Computed values

| crystal | symmetry | theory | result |
|---|---|---|---|
| BeAl2S4 | I-4 | DFT (r2SCAN) | unit cell volume 267.8 Å³; number of atoms in the cell 14 |
| orthorhombic In2Al3As3P2 | #44 | DFT (r2SCAN) | unit cell volume 479.1 Å³; number of formula units Z 2 |
| orthorhombic FeCoPtNi | #47 | SevenNet-l3i5 (machine-learned potential) | cell volume (4 atoms) 49.03 Å³ |
| rhombohedral Pt4Bi7Sb | #146 | DFT (r2SCAN) | volume of the conventional unit cell (hexagonal axes, Z = 3) 917.5 Å³; volume per atom 25.49 Å³ |
| perovskite cesium cadmium fluoride | - | PET-MAD-S 1.6 (machine-learned potential) | cell volume (5 atoms) 89.47 Å³; volume per atom 17.89 Å³ |
| cubic Au2NiSn | #225 | DFT (LDA) | volume of the conventional unit cell 256.1 Å³; number of atoms in the cell 16; volume per atom 16.01 Å³ |
| orthorhombic IrSbS | #29 | r2SCAN+rVV10 | unit cell volume (12 atoms) 221.9 Å³ |
| hexagonal Bi2Si3S9 | #176 | hybrid DFT (HSE06) | unit-cell volume (28 atoms) 756.2 Å³ |
| tetragonal Ir2Si | #129 | DFT (r2SCAN) | unit-cell volume 85.86 Å³; number of atoms in the cell 6; volume per atom 14.31 Å³ |
| monoclinic Zr2Ta2NbCo | #12 | DFT (r2SCAN) | unit cell volume 223.5 Å³; number of atoms in the cell 12 |
| TiRh2 | Pnma | DFT-PBEsol | unit cell volume (12 atoms) 168.0 Å³ |
| tetragonal Ta2W2Cu | #139 | vdW-DF2 | unit cell volume (Z = 2) 171.8 Å³ |